Computed values

Task: estimate the HSE06 with spin–orbit coupling result for electrons in Ag4P2S7 (C2/c).
Answer: S (300 K, doping 1e+18 cm⁻³) -498 μV/K, S (300 K, doping 1e+19 cm⁻³) -306 μV/K and S (300 K, doping 1e+20 cm⁻³) -136 μV/K